Computed values

CrMoF6 in R-3 (at 300 K) was studied in r2SCAN+U, where its median mean free path of heat-carrying phonons equals 34 nm, its median group speed of heat-conducting phonon modes equals 3.5 km/s and its median τ of heat-carrying phonons equals 9.6 ps.
SrCrP2O7 in No. 14 (calculated at 600 K) was studied in r2SCAN+U, where its median mean free path of heat-carrying phonons equals 10 nm, its median group speed of heat-conducting phonon modes equals 2.9 km/s and its median τ of heat-carrying phonons equals 2.8 ps.
CoGaV3Se8 in No. 160 (calculated at 300 K) was studied in r2SCAN, where its median mean free path of heat-carrying phonons equals 85 nm, its median group speed of heat-conducting phonon modes equals 2.6 km/s and its median τ of heat-carrying phonons equals 30 ps.
Sr5TeSe4 in No. 87 (calculated at 300 K) was studied in r2SCAN+rVV10, where its median mean free path of heat-carrying phonons equals 34 nm, its median group speed of heat-conducting phonon modes equals 2.1 km/s and its median τ of heat-carrying phonons equals 16 ps.
Within r2SCAN, Na5Al(PO4)2F2 in No. 147 (calculated at 300 K) is found to have a median mean free path of heat-carrying phonons of 8.3 nm, a median group speed of heat-conducting phonon modes of 3.1 km/s and a median τ of heat-carrying phonons of 2.6 ps.
Sr6Fe(CN2)2N3 in P21212 (at 300 K) was studied in r2SCAN, where its median mean free path of heat-carrying phonons equals 11 nm, its median group speed of heat-conducting phonon modes equals 2.4 km/s and its median τ of heat-carrying phonons equals 4.4 ps.
CaBi2O6 in P42/mnm (at 300 K) was studied in r2SCAN, where its median mean free path of heat-carrying phonons equals 55 nm, its median group speed of heat-conducting phonon modes equals 2.6 km/s and its median τ of heat-carrying phonons equals 17 ps.
Ba3ScIrO6 in No. 167 (calculated at 600 K) was studied in r2SCAN, where its median mean free path of heat-carrying phonons equals 14 nm, its median group speed of heat-conducting phonon modes equals 2.6 km/s and its median τ of heat-carrying phonons equals 5.7 ps.
Within r2SCAN, CuRhAsO6 in No. 163 (calculated at 300 K) is found to have a median mean free path of heat-carrying phonons of 20 nm, a median group speed of heat-conducting phonon modes of 3.6 km/s and a median τ of heat-carrying phonons of 4.9 ps.
Within r2SCAN, Ti3Sn7O20 in No. 65 (calculated at 600 K) is found to have a median mean free path of heat-carrying phonons of 22 nm, a median group speed of heat-conducting phonon modes of 3.6 km/s and a median τ of heat-carrying phonons of 4.7 ps.
YAB (yttrium aluminium borate) (calculated at 600 K) was studied in r2SCAN, where its median mean free path of heat-carrying phonons equals 6.7 nm, its median group speed of heat-conducting phonon modes equals 3.5 km/s and its median τ of heat-carrying phonons equals 1.9 ps.
Within r2SCAN+U, AgCo2F6 in No. 2 (calculated at 300 K) is found to have a median mean free path of heat-carrying phonons of 10 nm, a median group speed of heat-conducting phonon modes of 2.1 km/s and a median τ of heat-carrying phonons of 4.3 ps.
BaPr2ZnO5 in No. 140 (calculated at 600 K) was studied in r2SCAN, where its median mean free path of heat-carrying phonons equals 7.3 nm, its median group speed of heat-conducting phonon modes equals 2.6 km/s and its median τ of heat-carrying phonons equals 2.9 ps.
Cu3MnSe2S2 in No. 35 (calculated at 300 K) was studied in r2SCAN, where its median mean free path of heat-carrying phonons equals 110 nm, its median group speed of heat-conducting phonon modes equals 1.9 km/s and its median τ of heat-carrying phonons equals 46 ps.
Within r2SCAN+rVV10, Cs2Au2TiTe4 in No. 21 (calculated at 300 K) is found to have a median mean free path of heat-carrying phonons of 30 nm, a median group speed of heat-conducting phonon modes of 1.3 km/s and a median τ of heat-carrying phonons of 18 ps.
MgPt3O6 in No. 65 (calculated at 600 K) was studied in r2SCAN, where its median mean free path of heat-carrying phonons equals 43 nm, its median group speed of heat-conducting phonon modes equals 3.0 km/s and its median τ of heat-carrying phonons equals 13 ps.
Within r2SCAN, KPd2F5 in No. 62 (calculated at 300 K) is found to have a median mean free path of heat-carrying phonons of 4.2 nm, a median group speed of heat-conducting phonon modes of 1.6 km/s and a median τ of heat-carrying phonons of 2.3 ps.
Within r2SCAN, SbB2O4F in P32 (at 600 K) is found to have a median mean free path of heat-carrying phonons of 18 nm, a median group speed of heat-conducting phonon modes of 2.9 km/s and a median τ of heat-carrying phonons of 4.1 ps.
LiMgAlF6 in No. 150 (calculated at 300 K) was studied in r2SCAN, where its median mean free path of heat-carrying phonons equals 25 nm, its median group speed of heat-conducting phonon modes equals 3.6 km/s and its median τ of heat-carrying phonons equals 5.9 ps.
CaGeO3 in C2/c (at 600 K) was studied in r2SCAN, where its median mean free path of heat-carrying phonons equals 7.7 nm, its median group speed of heat-conducting phonon modes equals 3.0 km/s and its median τ of heat-carrying phonons equals 2.4 ps.
Within r2SCAN+rVV10, orthorhombic gallium sesquiselenide (calculated at 300 K) is found to have a median mean free path of heat-carrying phonons of 44 nm, a median group speed of heat-conducting phonon modes of 1.9 km/s and a median τ of heat-carrying phonons of 23 ps.
Within r2SCAN, Al2GeS in No. 122 (calculated at 600 K) is found to have a median mean free path of heat-carrying phonons of 66 nm, a median group speed of heat-conducting phonon modes of 3.1 km/s and a median τ of heat-carrying phonons of 21 ps.
ZnV3O8 in No. 45 (calculated at 300 K) was studied in r2SCAN+U, where its median mean free path of heat-carrying phonons equals 20 nm, its median group speed of heat-conducting phonon modes equals 3.1 km/s and its median τ of heat-carrying phonons equals 6.3 ps.
Within r2SCAN, zinc tantalate in No. 150 (calculated at 300 K) is found to have a median mean free path of heat-carrying phonons of 49 nm, a median group speed of heat-conducting phonon modes of 2.9 km/s and a median τ of heat-carrying phonons of 16 ps.